compound & space group & system & method & remark & average volume per atom [A^3/atom] \\
\hline
Sc$_{2}$As & Pnma, no. 62 & - & r²SCAN & - & 20.0 \\
KLi$_{2}$As & Pmmn, no. 59 & - & r²SCAN & - & 23.3 \\
ScTiMn$_{4}$ & F$\bar{4}$3m, no. 216 & - & mBEEF & doubtful & 13.4 \\
Mg2CuIn & I4/mmm & - & r²SCAN & - & 18.7 \\
CsRbHgCl$_{4}$ & P2$_{1}$/m, no. 11 & - & r2SCAN+rVV10 & - & 32.5 \\
Sr$_{2}$MgS$_{2}$I$_{2}$ & I4/mmm, no. 139 & - & MS2 & - & 29.5 \\
Na2LaReN4 & Pmn21 & - & r²SCAN & - & 16.9 \\
BaPb$_{3}$ & R$\bar{3}$m, no. 166 & -1.6% (0001) biaxial strain & r²SCAN & - & 33.4 \\